Calculated properties

formula & symmetry & functional & result \\
\hline
Sr5B4TeO14 & P4/mnc, tetragonal & DFT (r2SCAN) & mean on-site interatomic force constant (IFC) for Sr 115 N/m; mean on-site interatomic force constant (IFC) for B 615 N/m; mean on-site interatomic force constant (IFC) for Te 749 N/m; mean on-site interatomic force constant (IFC) for O 295 N/m \\
Ba4Co6F19 & C2, monoclinic & r2SCAN+U & mean on-site interatomic force constant (IFC) for Ba 102 N/m; mean on-site interatomic force constant (IFC) for Co 191 N/m; mean on-site interatomic force constant (IFC) for F 88 N/m \\
LaCuSe2 & P21/c, monoclinic & DFT (r2SCAN) & mean on-site interatomic force constant (IFC) for La 107 N/m; mean on-site interatomic force constant (IFC) for Cu 46 N/m; mean on-site interatomic force constant (IFC) for Se 98 N/m \\
Zr3Pd3Sb4 & I-43d, cubic & DFT (r2SCAN) & mean on-site interatomic force constant (IFC) for Zr 94 N/m; mean on-site interatomic force constant (IFC) for Pd 156 N/m; mean on-site interatomic force constant (IFC) for Sb 141 N/m \\
NbSe2Br2 & C2/m & r2SCAN+rVV10 & mean on-site interatomic force constant (IFC) for Nb 296 N/m; mean on-site interatomic force constant (IFC) for Se 170 N/m; mean on-site interatomic force constant (IFC) for Br 82 N/m \\
iodosodalite (Na4Al3Si3O12I) & - & DFT (r2SCAN) & mean on-site interatomic force constant (IFC) for Na 46 N/m; mean on-site interatomic force constant (IFC) for Al 490 N/m; mean on-site interatomic force constant (IFC) for Si 776 N/m; mean on-site interatomic force constant (IFC) for O 349 N/m; mean on-site interatomic force constant (IFC) for I 27 N/m \\
Ba2Bi2O2Te3 & C2/m & r2SCAN+rVV10 & mean on-site interatomic force constant (IFC) for Ba 83 N/m; mean on-site interatomic force constant (IFC) for Bi 131 N/m; mean on-site interatomic force constant (IFC) for O 120 N/m; mean on-site interatomic force constant (IFC) for Te 60 N/m \\
CuAlGeTe4 & I-4, tetragonal & r2SCAN+rVV10 & mean on-site interatomic force constant (IFC) for Cu 64 N/m; mean on-site interatomic force constant (IFC) for Al 135 N/m; mean on-site interatomic force constant (IFC) for Ge 158 N/m; mean on-site interatomic force constant (IFC) for Te 113 N/m \\
BaSeO3 & P21/m, monoclinic & DFT (r2SCAN) & mean on-site interatomic force constant (IFC) for Ba 85 N/m; mean on-site interatomic force constant (IFC) for Se 583 N/m; mean on-site interatomic force constant (IFC) for O 207 N/m \\
NdMg12 & I4/mmm & DFT (r2SCAN) & mean on-site interatomic force constant (IFC) for Nd 52 N/m; mean on-site interatomic force constant (IFC) for Mg 56 N/m \\